ThRu4As12 (space group Im-3) by DFT-r2SCAN => minimum Ru–As interatomic distance 2.44 Å, minimum Th–As interatomic distance 3.23 Å
C<sub>8</sub>H<sub>4</sub>Cu<sub>2</sub>IN<sub>5</sub> (space group No. 15) by r²SCAN+rVV10 => minimum C–H interatomic distance 1.08 Å, minimum C–N interatomic distance 1.16 Å, NN N–N separation 1.31 Å, NN C–C separation 1.39 Å, minimum Cu–N interatomic distance 1.88 Å, minimum Cu–I interatomic distance 2.61 Å
Mg1 O6 Rb2 Se2 (space group No. 166) by DFT-r2SCAN => minimum Se–O interatomic distance 1.70 Å, minimum Mg–O interatomic distance 2.15 Å, minimum Rb–O interatomic distance 2.97 Å
F1 H3 Sr2 (space group No. 26) by DFT-r2SCAN => minimum Sr–H interatomic distance 2.40 Å, minimum Sr–F interatomic distance 2.53 Å
Cu1 Hf1 Ni2 (space group No. 139) by DFT-r2SCAN => minimum Hf–Ni interatomic distance 2.63 Å, minimum Ni–Cu interatomic distance 2.63 Å
Ga1 Ge1 Pt4 (space group No. 123) by DFT-r2SCAN => minimum Pt–Ge interatomic distance 2.51 Å, minimum Pt–Ga interatomic distance 2.52 Å
AgInBi2 (space group P4/mmm) by r²SCAN+rVV10 => minimum Ag–Bi interatomic distance 3.14 Å, NN In–In separation 3.43 Å
Bi3Se4 (space group C2/m) by r²SCAN+rVV10 => minimum Bi–Se interatomic distance 2.86 Å
Co2 La6 Pd1 (space group No. 162) by r²SCAN+rVV10 => minimum La–Co interatomic distance 2.74 Å, minimum La–Pd interatomic distance 2.92 Å
Rb11O5Br (space group C2/m) by r²SCAN+rVV10 => minimum Rb–O interatomic distance 2.58 Å, minimum Rb–Br interatomic distance 3.56 Å
O7 Rb2 Te2 (space group No. 55) by DFT-r2SCAN => minimum Te–O interatomic distance 1.82 Å, minimum Rb–O interatomic distance 2.90 Å
Cu1 In1 S1 Te1 (space group No. 9) by r²SCAN+rVV10 => minimum Cu–S interatomic distance 2.28 Å, minimum In–S interatomic distance 2.51 Å, minimum Cu–Te interatomic distance 2.59 Å